Calculated properties

Calculations on the (010) facet of orthorhombic MgTi₄N₅ (space group No. 71) with r2SCAN meta-GGA yield a non-dissociative H₂ adsorption energy with the r2SCAN functional of -0.08 eV.